First-principles data

Calculations on VBiRbI₆ (space group P312) with r2SCAN+U+rVV10 yield a net moment m per formula unit of 0.00 μB.
Calculations on Zr₃Hf₃O₁₀Se₂ (space group Pc) with r2SCAN+rVV10 yield a net moment m per formula unit of 0.00 μB.
With r2SCAN, we obtain for Cd2GaF7 (space group C2/m) a net moment m per formula unit of 0.00 μB.
With r2SCAN, we obtain for Ni₉Mg₂La (space group R-3m) a net moment m per formula unit of 3.19 μB.
With PBEsol, we obtain for PtNiO₃ (space group R-3) (remark: not the ground state) a net moment m per formula unit of 2.0 μB.
With PBE+U, we obtain for Cr₃ZrCa₄O₁₂ (space group Cmmm) (remark: another spin order may be lower) a net moment m per formula unit of 6.12 μB.
With optB86b-vdW, we obtain for Au₄PbSrS₄ (space group C2) a net moment m per formula unit of 0.00 μB.
Calculations on Gd4RuCd (space group F-43m) with r2SCAN yield a net moment m per formula unit of 30.20 μB.
Calculations on MoLa₂O₅ (space group P4/m) with r2SCAN+U yield a net moment m per formula unit of 0.00 μB.
With HSE06, we obtain for Ni₂Pt₄Fe₃ (space group C2/m) a net moment m per formula unit of 13.37 μB.
Calculations on Cr₂CN (space group P4/mmm) with PBEsol (remark: not the ground state) yield a net moment m per formula unit of 3.03 μB.
With HSE06, we obtain for PaBO₄ (space group I4₁/amd) a net moment m per formula unit of 0.00 μB.
Calculations on cubic Sc₂O₃ (space group Ia-3) with HSE06 yield a net moment m per formula unit of 0.00 μB.
With PBEsol, we obtain for CuPtMn (space group P3m1) (remark: not the ground state) a net moment m per formula unit of 3.68 μB.
With r2SCAN, we obtain for MgScSb (space group P4/nmm) a net moment m per formula unit of 0.58 μB.
Calculations on FeRh2Al8 (space group Immm) with r2SCAN yield a net moment m per formula unit of 0.00 μB.